r2SCAN run on Mg2Zr2Rh3 (R-3m) finished: states at the Fermi level = 0.51 per eV per atom
r2SCAN run on CrFe2Zn (Cmm2) finished: states at the Fermi level = 0.56 per eV per atom
r²SCAN+rVV10 run on InSn2Bi (I4/mmm) finished: states at the Fermi level = 0.59 per eV per atom
r2SCAN run on YFe6In6 (Immm) finished: states at the Fermi level = 0.59 per eV per atom